LiSr3TaO6 (space group R-3c) was studied in r²SCAN, harmonic, where its ratio of the lowest phonon gap's upper edge to its lower (1 if there is no gap) by r2SCAN equals 1.13, its top of the phonon spectrum by r2SCAN equals 754 cm⁻¹, its lowest optical phonon at Γ (negative if imaginary) by r2SCAN equals 78 cm⁻¹, its mean frequency of Sr's vibrations by r2SCAN equals 147 cm⁻¹, its root-mean-square displacement of Sr along one axis at 298 K by r2SCAN equals 0.081 Å and its root-mean-square displacement of Sr along one axis at 0 K by r2SCAN equals 0.0391 Å.